DFT results

* titanium mononitride, using the TiC cell parameters: DFT-PBEsol average nearest-neighbor distance 2.147 Å, average distance from the N site to its 6 nearest neighbors 2.147 Å